{"compound": "TaPt₂SSe₅", "space_group": "P3m1", "method": "rVV10", "cell volume (9 atoms) [Å³]": 199.7}
{"compound": "Zr₄Pt₁₃Au₃", "space_group": "C2/m", "method": "r²SCAN", "cell volume [Å³]": 1315, "number of atoms in the cell": 80, "volume per atom [Å³]": 16.44}